Within HSE06 hybrid DFT, BaMgZrSe4 (space group P4/nbm, #125) is found to have a unit cell volume (Z = 2) of 456.9 Å³. Sc2Ti2C3 (space group C2/m) was studied in r2SCAN meta-GGA, where its volume of the conventional unit cell (Z = 2) equals 182.0 Å³ and its volume per atom equals 13.00 Å³. Mo2CoNiSi2 (space group R3m) was studied in r2SCAN meta-GGA, where its unit cell volume (hexagonal axes) equals 253.6 Å³ and its number of atoms in the cell equals 18. La2PdNiSb2 (space group P-6m2) was studied in r2SCAN meta-GGA, where its unit cell volume equals 148.6 Å³, its number of atoms in the cell equals 6 and its volume per atom equals 24.77 Å³. Within HSE06 hybrid DFT, GeAsTe3 (space group R-3, #148) is found to have a cell volume V (hexagonal axes, 30 atoms) of 1118 Å³. Within SevenNet-l3i5 (machine-learned potential), TlBiF4 (space group P4/mmm) is found to have a cell volume of 110.0 Å³ and a number of atoms in the cell of 6. Within WC, MgSn3N4 (space group I4/mmm) is found to have a cell volume V of 208.8 Å³ and a number of atoms in the cell of 16. Li4CoMnO6 (space group C2, #5) was studied in r²SCAN+U, where its cell volume equals 194.2 Å³, its number of formula units Z equals 2 and its volume per atom equals 8.090 Å³.